{"formula": "Mn6Ga2CN", "sg": "Fm-3m", "xc": "DFT (r2SCAN)", "log moment slope with log volume": 0.82, "hydrostatic bulk modulus [GPa]": 122}
{"formula": "Rb2ReO2F4", "sg": "C2/m", "xc": "DFT (r2SCAN)", "nearest neighbours (Re–O) [Å]": 1.77, "nearest neighbours (Re–F) [Å]": 1.95, "nearest neighbours (Rb–F) [Å]": 2.95}
{"formula": "Zr2Ni2Ag", "sg": "P4/mbm", "xc": "DFT (r2SCAN)", "volume [Å³ per atom]": 16.5}
{"formula": "TiRuSi", "sg": "Pnma", "case": "uniaxial [010] strain of +2%, laterally clamped", "xc": "DFT (r2SCAN)", "calculated band gap [eV]": 0.00}